| compound | space group | system | method | result |
|---|---|---|---|---|
| Mg2Hf2Pt3 | R-3m, #166 | - | r2SCAN+D3(BJ)-ATM | volume 18.7 Å³/atom |
| HOF | P212121 | at 2 GPa | r2SCAN+D3(BJ) | lowest optical phonon at the zone centre (negative if imaginary) 97.84 cm⁻¹ |